Formula & Symmetry & Case & experimental value & Functional & Remark & Result \\
\hline
rhombohedral CrTiN$_{2}$ & R$\bar{3}$m & - & - & r²SCAN & - & cell volume per atom 9.2 Å^3/atom \\
orthorhombic NaLiAl$_{3}$SbTe$_{4}$ & Imm2 & - & - & HSE06 & - & calculated smallest valence-to-conduction band separation at the same k-point 1.85 eV; calculated E$_{g}$ (with SOC) 1.68 eV \\
monoclinic La$_{2}$SSe$_{2}$ & C2/m & - & - & r²SCAN & - & formation energy -2.31 eV atom⁻¹ \\
double-layer YI$_{3}$ & - & - & - & r²SCAN+rVV10 & - & energy per unit area required to separate the layers 0.173 J/m2; interlayer shear force constant per unit area 8.90 GPa/nm; interlayer distance between facing atomic planes 3.45 Å \\
rhombohedral BaSr$_{2}$Pt$_{7}$B$_{2}$ & R$\bar{3}$m & - & - & r²SCAN & - & B-site field-gradient asymmetry parameter 0.00 \\
trigonal Ir$_{2}$Rh(10$\bar{1}$0) & P$\bar{3}$m1 & 9.3 Å film & - & HISS & - & work function φ 5.16 eV \\
triclinic C$_{18}$H$_{17}$BrO$_{2}$S & P$\bar{1}$ & - & - & r²SCAN+rVV10 & - & ⟨q$_{Bader}$⟩(C) 0.02 e; ⟨q$_{Bader}$⟩(H) 0.05 e; ⟨q$_{Bader}$⟩(O) -1.25 e; ⟨q$_{Bader}$⟩(S) 1.40 e; ⟨q$_{Bader}$⟩(Br) -0.11 e \\
Ti$_{2}$AlN MAX phase & - & neutral nitrogen monovacancy, N-rich & - & r²SCAN & - & formation energy 5.07 eV \\
orthorhombic Sr$_{3}$In$_{2}$P$_{4}$ & Pnnm & phosphorus monovacancy, site 4g at 0.24 0.57 0 & - & DD-RSH-CAM & - & (+/0) thermodynamic transition level above the valence band edge 1.03 eV; (+/0) thermodynamic transition level below the conduction band edge 0.40 eV; (0/-) thermodynamic transition level above the valence band edge 1.21 eV; (0/-) thermodynamic transition level below the conduction band edge 0.22 eV \\
tetragonal V$_{2}$RhGa & I4/mmm & - & - & r²SCAN & - & imaginary part of the dielectric constant due to interband transitions at 0.5 eV 36; imaginary part of the dielectric constant due to interband transitions at 0.75 eV 43; imaginary part of the dielectric constant due to interband transitions at 1 eV 48; imaginary part of the dielectric constant due to interband transitions at 1.25 eV 43; imaginary part of the dielectric constant due to interband transitions at 1.5 eV 36; imaginary part of the dielectric constant due to interband transitions at 2 eV 34 \\
a-SiO$_{2}$ & - & iron substitutional on silicon, mean over sites & - & HSE06 & this method missed its lab check; a learned potential made the glass; HSE06 spreads holes too much in silica & vertical transition level (-2 → -1) relative to the valence band maximum 5.49 eV; vertical (Franck–Condon) -2 → -1 transition level below the CBM 2.00 eV \\
orthorhombic AlTi & Cmme & - & AlTi (P4/mmm): density 3.8 g/cm³ (stoichiometric binary) & r²SCAN & - & mass per unit volume 3.802 g/cm^3; average nearest-neighbor distance 2.831 Å; a-axis length 4.002 Å; lattice constant b 4.005 Å; c lattice constant 8.157 Å; ⟨d$_{NN}$⟩ (Al site, 12-fold coordination) 2.835 Å \\
RhSbS & P213 & (210) surface, ending in 2 Sb over 2 Rh, from the bulk band edges & - & r²SCAN & - & surface electron affinity χ 4.12 eV \\
triclinic Ca$_{2}$FeRhO$_{6}$ & P$\bar{1}$ & - & - & r²SCAN+U & - & shear elastic modulus 64.1 GPa; Young's modulus E 171 GPa; transverse contraction ratio 0.33; mass per unit volume 4.92 g/cm^3; bulk modulus under hydrostatic loading 170 GPa; elastic anisotropy index Aᵁ 0.49 \\
rhombohedral Ta$_{3}$Sb(PO$_{4}$)$_{6}$ & R3 & - & - & r²SCAN & - & bandgap pressure coefficient α$_{P}$ -10.0 meV/GPa; calculated V(dE_g/dV) 0.55 eV; calculated rate of change of the minimum vertical gap with the natural logarithm of volume 0.50 eV; bulk modulus under hydrostatic loading 55.0 GPa \\
tetragonal Ni$_{2}$PtAl & I$\bar{4}$m2 & - & - & r²SCAN & - & net magnetic moment μ 0.24 μ_B/atom \\
trigonal Sn$_{3}$S$_{2}$Se$_{2}$Te$_{2}$ & P3m1 & - & - & TM & - & density of states within about 0.2 eV of the Fermi energy 0.233 states/eV per atom \\
monoclinic Na$_{4}$TlF$_{5}$ & C2/m & - & - & r²SCAN & - & NN Na–F separation 2.23 Å; NN Tl–F separation 2.67 Å \\
hexagonal Sc$_{6}$NiTe$_{2}$ & P$\bar{6}$2m & - & - & r²SCAN & - & mass per unit volume 4.97 g/cm^3 \\
orthorhombic ruthenium ditelluride & - & at 600 K & - & r²SCAN & - & cubic anharmonic force as a percentage of the harmonic force at classical thermal displacements 17; 100 × τ$_{4ph}$⁻¹/τ$_{total}$⁻¹ for heat-carrying modes 9; coherences' conductivity κ$_{C}$ as a percentage of total lattice thermal conductivity 1 \\
rhombohedral zirconium disulphide (ZrS$_{2}$) & R$\bar{3}$m & - & - & r²SCAN+rVV10 & - & frequency of the highest phonon mode 352 cm⁻¹; maximum ω$_{LO}$(Γ) 349 cm⁻¹; arithmetic mean of the phonon frequencies 218 cm⁻¹; Debye temperature θ$_{D}$ from the average phonon frequency 417 K; maximum phonon gap 0 cm⁻¹; zero-point energy 40.5 meV atom⁻¹ \\
tetragonal BaAu$_{2}$Sn$_{2}$ & I4/mmm & +3% shear strain between [110] and [001] & - & HSE06 & - & lowest zone-center optical phonon frequency (negative if imaginary) 45.86 cm⁻¹ \\
junction between Al$_{0.75}$In$_{0.25}$N and Ga$_{0.625}$Al$_{0.375}$N, (0001) orientation, at the in-plane lattice constant of GaN & - & - & - & HSE06 with spin–orbit coupling & - & calculated band gap E$_{g}$ of the second layer 3.88 eV \\
orthorhombic Ca$_{7}$CoN$_{6}$ & Pbcn & - & - & r²SCAN & - & net magnetic moment μ 0.00 μ_B/atom \\
orthorhombic BaCa$_{2}$Pd & Cmcm & - & - & r²SCAN & - & real part of the relative permittivity at 633 nm -6.4; Im(ε) at 633 nm 8.8 \\
monoclinic Ti$_{4}$Ta$_{3}$Nb$_{4}$ & C2/m & - & - & r²SCAN & - & ħω_p 3.18 eV; r.m.s. Fermi speed 2.20 ×10⁵ m/s; ρ$_{0λ}$ product 12.0 ×10⁻¹⁶ Ω m²; lowest plasma frequency ω$_{p}$ 2.93 eV; largest principal value of ω$_{p}$ 3.62 eV; ρ$_{0λ}$ along the best axis 9.78 ×10⁻¹⁶ Ω m² \\
orthorhombic KGa(SeO$_{3}$)$_{2}$ & Pnma & - & - & r²SCAN & - & single-axis rms displacement u$_{rms}$ (K, 298 K) 0.131 Å; single-axis rms displacement u$_{rms}$ (Ga, 298 K) 0.082 Å; single-axis rms displacement u$_{rms}$ (Se, 298 K) 0.083 Å; single-axis rms displacement u$_{rms}$ (O, 298 K) 0.108 Å \\
rhombohedral MnCr$_{3}$Se$_{8}$ & R$\bar{3}$m & - & - & r²SCAN+rVV10 & - & linear strain along a (%) per 1% increase in volume 0.19; relative change in cell parameter c (%) for a relative volume change of 1% 0.61 \\
Cs2AgI & Cmcm & - & - & HSE06 & - & calculated E$_{g}$ (with SOC) 0.00 eV \\
PdV4Se8 & F-43m & - & - & r²SCAN & - & fractional change in magnetic moment per fractional change in volume 0.84; bulk modulus under hydrostatic loading 63.9 GPa \\
In2AsP & P-4m2 & interstitial H & - & a hydrogen-like model (on r²SCAN+rVV10's band mass) & a hydrogen-like estimate & deepest defect level measured from the nearest band edge 0.00 eV; donor depth below E$_{c}$ 0.00 eV \\
tetragonal La$_{2}$Pd$_{5}$Cu$_{2}$In & P4/mbm & - & - & r²SCAN & - & n(La 5d) per atom summed over filled states 2.1; occupied La 5d band center relative to the Fermi level -3.23 eV; n(La 4f) per atom summed over filled states 0.2; occupied La 4f band center relative to the Fermi level -2.57 eV; n(Pd 4d) per atom summed over filled states 9.3; occupied Pd 4d band center relative to the Fermi level -3.20 eV \\